First-principles data

Compound; Symmetry; Functional; Remark; Result
Au1 Cu1 Te2; P3m1; OFR2; -; "conventional cell volume (Z = 1) 105.8 Å³; volume per atom 26.44 Å³"
PbSnZn2S4; R3m; SevenNet-l3i5 (machine-learned potential); doubtful: it relaxed to a cell whose proportions differ from the given one's by over 8%; "conventional cell volume (hexagonal axes) 600.7 Å³; number of formula units Z 3"
YRuRhSn; F-43m; PET-MAD-S 1.6 (machine-learned potential); -; conventional cell volume (Z = 4) 284.7 Å³
BaNb2O6; Pbam; SevenNet-0 (machine-learned potential); -; conventional cell volume (18 atoms) 262.6 Å³
PtAg6Au5; C2/m; r²SCAN; -; "conventional cell volume (Z = 2) 411.4 Å³; volume per atom 17.14 Å³"
Ni3 Sr2; P-3m1; GGA-PBEsol; -; "conventional cell volume 121.3 Å³; number of formula units Z 1; volume per atom 24.25 Å³"
Cu5 Ni1 Pt4; P4/mmm; PET-OMat-S (machine-learned potential); -; "conventional cell volume (10 atoms) 133.1 Å³; volume per atom 13.31 Å³"
FeNi3; Fm-3m; WC; -; conventional cell volume (Z = 4) 172.6 Å³
KAg; Fm-3m; r2SCAN+rVV10; -; "conventional cell volume (Z = 4) 315.1 Å³; volume per atom 39.39 Å³"
Zn3Ga4Ge6N14; P3; HSEsol; -; conventional cell volume (27 atoms) 308.1 Å³
Mg2ZnCo2O5; Imm2; GGA-PBEsol; -; conventional cell volume (Z = 2) 232.2 Å³
Ca2 Fe2 Mn1 O8; C2; r2SCAN+U; -; "conventional cell volume 305.0 Å³; number of formula units Z 2"
Cr1 Pt3; P6_3/mmc; GGA-PBEsol; -; "conventional cell volume 115.0 Å³; number of atoms in the cell 8"
Cd1 Hg1 Mg2 Se4; I-42m; r2SCAN+rVV10; -; "conventional cell volume 437.0 Å³; number of atoms in the cell 16"
Li1 Nb2 Ru3; P-3m1; r²SCAN; -; conventional cell volume (6 atoms) 88.02 Å³
Ca3MgSe4; P4/mmm; r²SCAN; -; "conventional cell volume 198.7 Å³; number of formula units Z 1"
Au7 C1 Sn2; P-1; r²SCAN; -; "conventional cell volume 1550 Å³; number of atoms in the cell 80"
rock-salt SrO; -; r²SCAN; -; conventional cell volume (8 atoms) 138.1 Å³
Co4 Mn3 Si1; I4/mmm; GGA-PBEsol; -; "conventional cell volume (16 atoms) 174.8 Å³; volume per atom 10.92 Å³"
O3 Sr1 Te1; Ama2; BEEF-vdW; -; "conventional cell volume (Z = 4) 352.6 Å³; volume per atom 17.63 Å³"
Ga2 Nd1 Ni3; P-62m; r²SCAN; -; "conventional cell volume 276.5 Å³; number of formula units Z 3; volume per atom 15.36 Å³"
C1 Cl2 La2; P-3m1; r2SCAN+D3(BJ); -; "conventional cell volume 129.6 Å³; number of formula units Z 1"
Mg1 Pb2 Se1 Te2; I4/mmm; LDA; -; conventional cell volume (12 atoms) 347.6 Å³
As3 Ga2 In1; P6_3mc; GFN1-xTB (tight binding); -; "conventional cell volume (12 atoms) 294.1 Å³; volume per atom 24.51 Å³"
Ag3Pd; I4/mmm; PET-OMat-S (machine-learned potential); -; "conventional cell volume 136.6 Å³; number of atoms in the cell 8"
Ge1 O8 Si1 Zr2; C2/m; rigid-ion Morse (force field); -; "conventional cell volume 258.9 Å³; number of formula units Z 2"
Dy1 Ge3 Mn1; P6_3/mmc; GGA-PBE; -; conventional cell volume (10 atoms) 180.4 Å³
N6 Sn1 Ti5; C2/m; SevenNet-0 (machine-learned potential); -; conventional cell volume (Z = 2) 245.3 Å³
Ag1 Co1 Cu1 Ir1; Pmm2; LDA; -; "conventional cell volume 51.60 Å³; number of atoms in the cell 4; volume per atom 12.90 Å³"
C4 Ca1 Mg3 O12; R32; r²SCAN; -; "conventional cell volume (hexagonal axes) 608.4 Å³; number of formula units Z 3"
wurtzite AlP; P6_3mc; PBEsol+D3; -; "conventional cell volume 81.88 Å³; number of formula units Z 2"
BC8 Si; -; MACE-MPA-0 (machine-learned potential); -; conventional cell volume (16 atoms) 294.6 Å³